Computed values

According to r2SCAN+U+rVV10, CsCuPuCl₆ (No. 5) has a volume of the conventional unit cell of 538.0 Å³, a number of atoms in the cell of 18 and a volume per atom of 29.89 Å³.
According to r²SCAN, Ce₃Ni₂Ge₂N₃ (No. 139) has a volume of the conventional unit cell of 312.8 Å³ and a number of atoms in the cell of 20.
According to PET-OMat-S (machine-learned potential), Pb₂SnZnSe₄ (No. 6) has a volume of the conventional unit cell (Z = 1) of 263.6 Å³.
At the GGA-PBEsol level, Mn₃Ir (No. 221) shows a volume of the conventional unit cell of 45.53 Å³ and a number of atoms in the cell of 4.
At the r²SCAN level, HfPtPdAu (I-4m2) shows a volume of the conventional unit cell of 132.5 Å³, a number of formula units Z of 2 and a volume per atom of 16.57 Å³.
According to r²SCAN, alpha-cristobalite GeO₂ (No. 92) has a volume of the conventional unit cell (Z = 4) of 175.6 Å³.
According to r²SCAN, galena (PbS) has a volume of the conventional unit cell of 211.9 Å³ and a number of formula units Z of 4.
At the r²SCAN level, Zn3RhGa2 (Immm) shows a volume of the conventional unit cell (12 atoms) of 190.7 Å³.
At the GGA-PBE level, Sn₅S₄Se (No. 12) shows a volume of the conventional unit cell of 511.1 Å³ and a number of formula units Z of 2.
At the MACE-MPA-0 (machine-learned potential) level, Sc₂Rh₄PbAl (No. 123) shows a volume of the conventional unit cell (Z = 1) of 130.0 Å³.
According to r2SCAN+rVV10, Mg2CoCuSb2 (P-4m2) has a volume of the conventional unit cell of 113.0 Å³, a number of atoms in the cell of 6 and a volume per atom of 18.83 Å³.
According to GGA-PBEsol, BaPtCdGa₂ (No. 119) has a volume of the conventional unit cell (Z = 2) of 223.9 Å³ and a volume per atom of 22.39 Å³.
According to r²SCAN, SrAl₃Ge₂ (No. 164) has a volume of the conventional unit cell of 125.6 Å³ and a number of atoms in the cell of 6.
At the r²SCAN level, Mg2ScN (R-3m) shows a volume of the conventional unit cell (hexagonal axes, 12 atoms) of 210.9 Å³.
At the PET-MAD-S 1.6 (machine-learned potential) level, Sc2Ru3Sn (Cmmm) shows a volume of the conventional unit cell of 194.6 Å³ and a number of formula units Z of 2.
According to HSE, Cu₂ZnSiTe₂S₂ (No. 42) has a volume of the conventional unit cell (Z = 4) of 717.1 Å³.
According to r2SCAN+rVV10, Cs₄SnSe₄ (No. 218) has a volume of the conventional unit cell (Z = 8) of 3039 Å³.
At the r²SCAN level, LiBaGaP₂ (No. 119) shows a volume of the conventional unit cell of 211.5 Å³ and a number of atoms in the cell of 10.
According to r2SCAN+rVV10, Hg₂CdZnTe₄ (No. 82) has a volume of the conventional unit cell of 525.8 Å³, a number of formula units Z of 2 and a volume per atom of 32.86 Å³.
At the r2SCAN+D4 level, Cs5AgI4 (I4/mmm) shows a volume of the conventional unit cell of 1149 Å³ and a number of atoms in the cell of 20.
According to r2SCAN+rVV10, cubic Rb₂S has a volume of the conventional unit cell (Z = 4) of 457.8 Å³.
According to PBE+D3, trigonal Te (P3121) has a volume of the conventional unit cell of 100.1 Å³ and a number of atoms in the cell of 3.
At the DFT-LDA level, AgAl3 (Pm-3m) shows a volume of the conventional unit cell (Z = 1) of 63.97 Å³.
At the r2SCAN+rVV10 level, BaYTe₂ (No. 166) shows a volume of the conventional unit cell (hexagonal axes) of 416.8 Å³ and a number of formula units Z of 3.